crystal	space group	functional	mean interatomic distance between palladium and its 10 nearest neighbouring atoms [Å]
Ca2Pd2In	C2/c	DFT-r2SCAN	3.005